{"compound": "ZnSc2S4", "space_group": "Fd-3m", "system": "Zn on S's site", "method": "DFT-HSE06", "charge-state transition level (+/2+) referenced to the VBM [eV]": 1.50, "charge-state transition level (+/2+) under the CBM [eV]": 0.07, "charge-state transition level (0/+) referenced to the VBM [eV]": 1.55, "charge-state transition level (0/+) under the CBM [eV]": 0.02}